Computed values

- monoclinic Ca-Pd-Sn compound Ca2Pd2Sn3 [C2/m, No. 12]: r²SCAN volume of the conventional unit cell 324.4 Å³, number of formula units Z 2, volume per atom 23.17 Å³
- CoNiP [F-43m]: r²SCAN volume of the conventional unit cell 137.5 Å³, number of formula units Z 4
- tetragonal BaCu2SiS4 [I-42m, No. 121]: DFT-LDA volume of the conventional unit cell (Z = 2) 316.2 Å³, volume per atom 19.76 Å³
- tetragonal manganese ruthenium silicide (MnRu5Si4) [P4/mmm, No. 123]: GGA-PBEsol (remark: not the ground state) volume of the conventional unit cell (10 atoms) 124.5 Å³